[r²SCAN] TiO(SO4) (Pnma): conduction-band effective mass = 1.30 m0
[r2SCAN+rVV10] Na4BaBr6 (Cmcm): conduction-band effective mass = 0.95 m0
[r2SCAN+rVV10] TlN2F (Cm): conduction-band effective mass = 0.62 m0
[HSE06] RaNiCl6 (R-3m) (remark: doubtful): conduction-band effective mass = 0.71 m0
[r2SCAN+rVV10] Tl2CuRhBr6 (Fm-3m): conduction-band effective mass = 0.34 m0
[r2SCAN+D3(BJ)] IF3 (P-1): conduction-band effective mass = 1.81 m0
[r2SCAN+U] Gd3U2O10 (Cm): conduction-band effective mass = 5.90 m0
[r2SCAN+rVV10, without spin-orbit coupling, over all directions] Cs2Ge2Se5 (P-43m): conduction-band effective mass = 0.68 m0
[HSE06] ScAl2BN4 (R3m) (remark: doubtful): conduction-band effective mass = 2.71 m0
[r2SCAN+rVV10] C20H12N2O8 (P-1): conduction-band effective mass = 6.70 m0
[r²SCAN] NaFeO6Cl (P312) (remark: doubtful): conduction-band effective mass = 4.38 m0
[MVS] CdGePBi (I212121) (remark: doubtful: the gap is so narrow that the bands may be inverted): conduction-band effective mass = 0.04 m0
[r2SCAN+rVV10] NbHSe2 (R3m): conduction-band effective mass = 0.66 m0
[r2SCAN+rVV10] CsRb2Tl3Cl6 (C2/m): conduction-band effective mass = 0.51 m0
[r2SCAN+rVV10] Rb2PtTe2 (Immm): conduction-band effective mass = 0.49 m0
[r²SCAN] KMgP3O9 (R3): conduction-band effective mass = 0.57 m0
[r2SCAN+U] LiGe2MoO6 (C2/c): conduction-band effective mass = 0.48 m0
[r²SCAN] Ca4N2HBr (R-3m): conduction-band effective mass = 0.94 m0
[HSE06+D3] Hf4SnS9Se (P3m1), 2 GPa: conduction-band effective mass = 0.52 m0
[r2SCAN+rVV10] RaSeS2 (P-421m): conduction-band effective mass = 0.82 m0
[r2SCAN+U] Mg3VO4 (Cmmm): conduction-band effective mass = 0.38 m0
[HLE17] LaAs2O4Br (P4/mmm): conduction-band effective mass = 0.23 m0
[r2SCAN+rVV10] RbNa2AgBr4 (Cmcm): conduction-band effective mass = 0.38 m0
[AM05] CsTl2NbSe4 (I-42m) (remark: doubtful): conduction-band effective mass = 1.09 m0